1. NaLa2SbO6 [P21/c], ion: Cu, by: interstitial, directions: 1: r2SCAN+U (on a learned potential's structures, which DFT didn't relax again where its forces were small, with any size correction from that potential's own relaxations) diffusion barrier of interstitial copper along the most favourable path 0.71 eV
2. olivine dimagnesium silicate: r2SCAN (on a learned potential's structures, which DFT didn't relax again where its forces were small, with any size correction from that potential's own relaxations) diffusion barrier of interstitial copper along the most favourable path 0.982 eV
3. Ba8Hf3Sb4O24 [Cmmm], ion: Cu, by: interstitial, directions: 1: r2SCAN (on a learned potential's structures, which DFT didn't relax again where its forces were small, with any size correction from that potential's own relaxations) diffusion barrier of interstitial copper along the most favourable path 3.41 eV